Within DD-RSH-CAM with spin-orbit coupling, hexagonal NaNbS2 (space group #194) is found to have a calculated bandgap difference (lowest direct − fundamental, DD-RSH-CAM) of 0.63 eV. Within DD-RSH-CAM, orthorhombic Sc3BO6 (space group #36) is found to have a calculated bandgap difference (lowest direct − fundamental, DD-RSH-CAM) of 0.03 eV.